DFT results

Task: estimate the r2SCAN+rVV10 shifted to the HSE06 gap result for C22H44N2O4 (space group P-1, #2).
Answer: refractive index at long wavelengths 1.59, electronic permittivity 2.52, refractive index at 589 nm 1.60, birefringence at long wavelengths 0.060, birefringence at 589 nm 0.063 and Abbe number 67